We ran GFN1-xTB (tight binding) on InB<sub>3</sub>P<sub>4</sub> (P-4m2) and found that its unit cell volume is 120.2 Å³ and its number of atoms in the cell is 8.
We ran DFT-r2SCAN on Ga<sub>2</sub>Ni<sub>3</sub>Mg (P-3m1) and found that its unit cell volume (6 atoms) is 74.46 Å³.
When Au2CdSiSe4 (Pmn21) is calculated with PET-OMat-S+D3(BJ) (machine-learned potential), the unit cell volume is 394.4 Å³ and the number of formula units Z is 2.
When TaIn<sub>3</sub>Te<sub>4</sub> (I-43m) is calculated with DFT-r2SCAN, the unit cell volume (Z = 2) is 572.0 Å³ and the volume per atom is 35.75 Å³.
We ran MACE-MPA-0 (machine-learned potential) on AlInO<sub>3</sub> (Pm-3m) and found that its unit cell volume (5 atoms) is 52.08 Å³.
When BeNH (P4/nmm) is calculated with DFT-r2SCAN, the unit cell volume (6 atoms) is 44.16 Å³.
When Ni<sub>4</sub>ScH<sub>4</sub> (I4/m) is calculated with DFT-r2SCAN, the unit cell volume (18 atoms) is 137.5 Å³.
We ran DFT-r2SCAN on Ni<sub>2</sub>Y<sub>3</sub> (R-3) and found that its unit cell volume (hexagonal axes, Z = 9) is 1014 Å³.
We ran DFT-r2SCAN on NbGaF<sub>6</sub> (P312) and found that its unit cell volume is 141.3 Å³ and its number of formula units Z is 1.
We ran DFT-r2SCAN on AlSc<sub>3</sub>Cd<sub>2</sub>O<sub>8</sub> (R-3m) and found that its unit cell volume (hexagonal axes) is 522.3 Å³ and its number of formula units Z is 3.
When ordered ZnSe<sub>0.75</sub>S<sub>0.25</sub> (P-43m) is calculated with DFT (LDA), the unit cell volume (8 atoms) is 168.1 Å³.
We ran BEEF-vdW on Al3BO6 (Pnma) and found that its unit cell volume (40 atoms) is 341.6 Å³ and its volume per atom is 8.540 Å³.